First-principles data

| Formula | Symmetry | Functional | Result |
|---|---|---|---|
| cubic barium tantalum oxide (BaTaO3) | Pm-3m | WC | volume of the conventional unit cell (Z = 1) 67.77 Å³ |
| orthorhombic CaO3Sn | - | r²SCAN, at 300 K with vibrations | volume of the conventional unit cell 250.2 Å³; number of atoms in the cell 20 |